According to DFT-HSE06, Be2Ga4Sn2SiO14 [P2_1, #4] has a net magnetic moment μ of 0.0 μB/atom.
According to LDA+U, Eu3HgSTe3 [R3m, #160] has a net magnetic moment μ of 2.6 μB/atom.
According to r²SCAN+rVV10, MoZn4In7Sn4Sb15Br [P1, #1] (remark: the magnetic order is undecided) has a net magnetic moment μ of 0.1 μB/atom.
At the r²SCAN+rVV10 level, CoCrS2 [P-4m2, #115] shows a net magnetic moment μ of 0.0 μB/atom.
At the r²SCAN+rVV10 level, Ba2NdRuO6 [C2/m, #12] (remark: 4f moments left out) shows a net magnetic moment μ of 0.0 μB/atom.
At the DFT-r2SCAN level, Hf2CoIn [C2/m, #12] shows a net magnetic moment μ of 0.0 μB/atom.
At the DFT-r2SCAN level, ScIn2N3 [Cm] shows a net magnetic moment μ of 0.0 μB/atom.
According to r²SCAN+rVV10, CuAlSi2N4 [I-4, #82] has a net magnetic moment μ of 0.0 μB/atom.
According to DFT-PBEsol, W2Fe3As [P6_3/mmc, #194] has a net magnetic moment μ of 0.6 μB/atom.
At the DFT-r2SCAN level, AcTiGe3 [P6_3/mmc, #194] shows a net magnetic moment μ of 0.0 μB/atom.
At the DFT-r2SCAN level, MnSi62S [R3m] shows a net magnetic moment μ of 0.0 μB/atom.
According to r²SCAN+SOC, DyNiIn2 [Cmcm] has a net magnetic moment μ of 1.2 μB/atom.
At the DFT-r2SCAN level, La4Cu3MoO12 [P2_1/m, #11] shows a net magnetic moment μ of 0.0 μB/atom.
At the DFT-r2SCAN level, Y6CrGe [P-4] shows a net magnetic moment μ of 0.0 μB/atom.
At the DFT-r2SCAN level, Cs5Cd4As2Te2I3 [P4/mmm, #123] shows a net magnetic moment μ of 0.0 μB/atom.
At the DFT-r2SCAN level, Ba4AmIr3O12 [C2/m, #12] shows a net magnetic moment μ of 0.0 μB/atom.
According to mBEEF, a thin (100)-oriented layer of Fe4Ni5 (slab thickness ca. 11 Å, Miller indices {110} referred to the underlying cubic lattice) has a net magnetic moment μ of 1.7 μB/atom.
At the r²SCAN+rVV10 level, K2VP2S7 [C2/m, #12] shows a net magnetic moment μ of 0.0 μB/atom.
According to DFT-r2SCAN, CrRh4Al3 [Pmmm, #47] has a net magnetic moment μ of 0.0 μB/atom.
According to DFT-r2SCAN, Mn2NiPt5 [Pbam] has a net magnetic moment μ of 1.3 μB/atom.
At the DFT-r2SCAN level, Cs40Na10CrAg9Bi20 [P-1, #2] (remark: the magnetic order is undecided) shows a net magnetic moment μ of 0.1 μB/atom.
According to DFT-r2SCAN, Pu3PbH [Pm-3m, #221] has a net magnetic moment μ of 3.8 μB/atom.
According to DFT-r2SCAN, V2Cr3Si [Cmmm, #65] has a net magnetic moment μ of 0.6 μB/atom.
At the r²SCAN+U level, Cs4NpO5 [I4, #79] shows a net magnetic moment μ of 0.0 μB/atom.